{"formula": "ScYH", "sg": "P6₃/mmc", "xc": "r2SCAN", "bulk modulus B0 [GPa]": 56}
{"formula": "Zr3Ti3BeGe2", "sg": "P-62m", "xc": "PBEsol", "bulk modulus B0 [GPa]": 130}
{"formula": "Al₄Cu₂Y₃", "sg": "C2/m", "xc": "r2SCAN", "bulk modulus B0 [GPa]": 80}
{"formula": "ordered CaMg₀.₅Zn₁.₅Ag₂", "sg": "P4̄m2", "xc": "PET-MAD-S 1.6 (machine-learned potential)", "bulk modulus B0 [GPa]": 54}
{"formula": "Ba₃Se₂S", "sg": "Immm", "xc": "r2SCAN+rVV10", "bulk modulus B0 [GPa]": 42}
{"formula": "Ni₆Y₂TbB₆C₃", "sg": "I4/mmm", "xc": "r2SCAN", "bulk modulus B0 [GPa]": 195}
{"formula": "Sc₈GeP₃Se₄", "sg": "R3̄m", "xc": "r2SCAN", "bulk modulus B0 [GPa]": 91}
{"formula": "CaInAl", "sg": "Pnma", "xc": "r2SCAN", "bulk modulus B0 [GPa]": 49}